Computed values

At the r2SCAN+rVV10 level, monoclinic In₅As₃Se₃ (22-1) [Cm, no. 8] shows a surface energy σ of 0.68 J/m2. According to r²SCAN, In3Ga [Cmcm] has a worst-axis ρ0λ of 9.17 ×10⁻¹⁶ Ω m². According to HSE06, monoclinic Rb₂ThCl₄IBr [Cm, no. 8] (remark: without LO-TO splitting) has a highest-frequency Γ mode without LO–TO splitting of 289 cm^-1. According to r2SCAN+U, the (110) surface of Sr2CoGe2O7 [P-421m] (ending in GeO over 2 O, from the bulk band edges) has a surface ionization energy of 5.38 eV.